DFT results

Compound, Symmetry, Functional, Result
NbPdAl, "I4mm, tetragonal", r²SCAN, plasma frequency 4.25 eV; rms Fermi velocity 5.73 ×10⁵ m/s; resistivity times mean free path 16.7 ×10⁻¹⁶ Ω m²; lowest plasma frequency 3.68 eV; highest plasma frequency 4.50 eV; resistivity times mean free path along best axis 13.9 ×10⁻¹⁶ Ω m²
SrPdGa, "P63/mmc, hexagonal", r²SCAN, plasma frequency 5.42 eV; rms Fermi velocity 6.87 ×10⁵ m/s; resistivity times mean free path 12.3 ×10⁻¹⁶ Ω m²; lowest plasma frequency 3.97 eV; highest plasma frequency 6.01 eV; resistivity times mean free path along best axis 10.3 ×10⁻¹⁶ Ω m²
Sc10In3Sb3, P-62m, r²SCAN, plasma frequency 1.43 eV; rms Fermi velocity 1.93 ×10⁵ m/s; resistivity times mean free path 49.6 ×10⁻¹⁶ Ω m²; lowest plasma frequency 1.11 eV; highest plasma frequency 1.57 eV; resistivity times mean free path along best axis 42.4 ×10⁻¹⁶ Ω m²
La5Ni2Au5, "C2/m, monoclinic", r²SCAN, plasma frequency 2.99 eV; rms Fermi velocity 3.69 ×10⁵ m/s; resistivity times mean free path 21.6 ×10⁻¹⁶ Ω m²; lowest plasma frequency 2.35 eV; highest plasma frequency 3.52 eV; resistivity times mean free path along best axis 16.0 ×10⁻¹⁶ Ω m²
Nb2PtSe6, C2/m, r2SCAN+rVV10, plasma frequency 2.10 eV; rms Fermi velocity 3.25 ×10⁵ m/s; resistivity times mean free path 38.8 ×10⁻¹⁶ Ω m²; lowest plasma frequency 1.25 eV; highest plasma frequency 2.88 eV; resistivity times mean free path along best axis 22.1 ×10⁻¹⁶ Ω m²
CaRh2In3, "Cmcm, orthorhombic", r²SCAN, plasma frequency 3.71 eV; rms Fermi velocity 4.75 ×10⁵ m/s; resistivity times mean free path 19.1 ×10⁻¹⁶ Ω m²; lowest plasma frequency 2.87 eV; highest plasma frequency 4.26 eV; resistivity times mean free path along best axis 14.6 ×10⁻¹⁶ Ω m²
AuBe5-type UNi5, -, r²SCAN, plasma frequency 1.83 eV; rms Fermi velocity 1.53 ×10⁵ m/s; resistivity times mean free path 27.0 ×10⁻¹⁶ Ω m²; spin polarisation of current -13 %
SrIn2Bi2, "Cmcm, orthorhombic", r2SCAN+rVV10, plasma frequency 4.66 eV; rms Fermi velocity 8.06 ×10⁵ m/s; resistivity times mean free path 20.8 ×10⁻¹⁶ Ω m²; lowest plasma frequency 1.54 eV; highest plasma frequency 5.69 eV; resistivity times mean free path along best axis 13.9 ×10⁻¹⁶ Ω m²
HfZr3C2S2, P3m1, r²SCAN, plasma frequency 3.25 eV; rms Fermi velocity 6.12 ×10⁵ m/s; resistivity times mean free path 30.6 ×10⁻¹⁶ Ω m²; lowest plasma frequency 2.46 eV; highest plasma frequency 3.58 eV; resistivity times mean free path along best axis 25.6 ×10⁻¹⁶ Ω m²
TaAg2Au8, "Immm, orthorhombic", r²SCAN, plasma frequency 3.58 eV; rms Fermi velocity 4.89 ×10⁵ m/s; resistivity times mean free path 20.8 ×10⁻¹⁶ Ω m²; lowest plasma frequency 3.25 eV; highest plasma frequency 3.93 eV; resistivity times mean free path along best axis 17.6 ×10⁻¹⁶ Ω m²
YCu2Al4, "Pnma, orthorhombic", r²SCAN, plasma frequency 3.63 eV; rms Fermi velocity 5.45 ×10⁵ m/s; resistivity times mean free path 21.6 ×10⁻¹⁶ Ω m²; lowest plasma frequency 2.35 eV; highest plasma frequency 4.63 eV; resistivity times mean free path along best axis 13.7 ×10⁻¹⁶ Ω m²
Zr4Ga2CN, P-3m1, r²SCAN, plasma frequency 3.51 eV; rms Fermi velocity 4.90 ×10⁵ m/s; resistivity times mean free path 21.0 ×10⁻¹⁶ Ω m²; lowest plasma frequency 2.77 eV; highest plasma frequency 3.83 eV; resistivity times mean free path along best axis 18.2 ×10⁻¹⁶ Ω m²